Simulation summary

| Formula | Space group | Method | Result |
|---|---|---|---|
| orthorhombic GaB5N3P3 | No. 38 | PBE+D3(BJ) | cell volume (Z = 2) 306.5 Å³ |
| BaSnZr2O6 | P4/mmm | SevenNet-l3i5 (machine-learned potential) | unit cell volume (10 atoms) 151.0 Å³ |
| monoclinic RbGeBrI2 | No. 8 | DFT (PBE) | unit-cell volume (Z = 2) 453.7 Å³; volume per atom 45.37 Å³ |
| rhombohedral Na2PbCdCl6 | No. 146 | DFT (r2SCAN) | conventional cell volume (hexagonal axes, 30 atoms) 798.0 Å³ |
| In4As3Bi | Amm2 | DFT (PBEsol) | volume of the conventional unit cell 487.6 Å³; number of atoms in the cell 16 |
| cubic LiTiRhGe | No. 216 | DFT (LDA) | cell volume 209.7 Å³; number of formula units Z 4; volume per atom 13.11 Å³ |
| cubic SnSiO4 | No. 216 | DFT (PBEsol) | conventional cell volume 537.9 Å³; number of formula units Z 4; volume per atom 22.41 Å³ |
| trigonal ZnSnCl6 | No. 147 | hybrid DFT (HSE06) | unit cell volume 633.2 Å³; number of formula units Z 3; volume per atom 26.38 Å³ |
| tetragonal ZnIn2SnSb4 | No. 121 | r²SCAN+rVV10 | volume of the conventional unit cell 527.0 Å³; number of atoms in the cell 16 |
| rhombohedral AuGaSTe | No. 160 | PBE+D3(BJ) | volume of the unit cell (hexagonal axes) 305.5 Å³; number of atoms in the cell 12; volume per atom 25.46 Å³ |
| orthorhombic Sr3PtAl2InSn2 | No. 38 | DFT (r2SCAN) | volume of the conventional unit cell (Z = 2) 469.4 Å³ |
| tetragonal V2NiPd5 | No. 139 | DFT (PBEsol) | volume of the unit cell (Z = 2) 218.4 Å³ |
| tetragonal NiCu4 | No. 87 | DFT (LDA) | cell volume V 106.3 Å³; number of formula units Z 2 |
| monoclinic Mg2HgTe3 | No. 9 | hybrid DFT (HSE06) | cell volume V 822.2 Å³; number of formula units Z 4 |
| MgAu2ZnAl | P3m1 | DFT (r2SCAN) | unit cell volume 89.72 Å³; number of atoms in the cell 5; volume per atom 17.94 Å³ |
| Sr2PbO4-type dicadmium stannate | - | DFT (r2SCAN) | unit cell volume 177.5 Å³; number of atoms in the cell 14; volume per atom 12.68 Å³ |
| orthorhombic (NO2)PtF6 | No. 65 | optB86b-vdW | volume of the conventional unit cell 261.8 Å³; number of formula units Z 2 |
| delafossite copper(I) gallium oxide | - | r²SCAN+rVV10 | unit-cell volume (hexagonal axes, Z = 3) 129.4 Å³ |
| hexagonal CaBi2O(BO3)2 | No. 176 | r²SCAN+rVV10 | cell volume 870.5 Å³; number of atoms in the cell 72; volume per atom 12.09 Å³ |
| CdCl2-type NiCl2 | R-3m | DFT (LDA) | cell volume V (hexagonal axes) 162.3 Å³; number of formula units Z 3 |
| rhombohedral ordered Ga0.5Al0.5N | No. 160 | DFT (PBE) | unit cell volume (hexagonal axes, 12 atoms) 135.3 Å³ |
| cubic Zn4Te3Se | No. 215 | hybrid DFT (HSE06) | volume of the unit cell 220.1 Å³; number of formula units Z 1 |
| full-Heusler Mn2VGe | - | DFT (PBEsol) | unit cell volume (Z = 4) 184.2 Å³; volume per atom 11.51 Å³ |
| tetragonal Ba2PdO2I2 | No. 139 | r²SCAN+rVV10 | unit-cell volume 361.2 Å³; number of formula units Z 2; volume per atom 25.80 Å³ |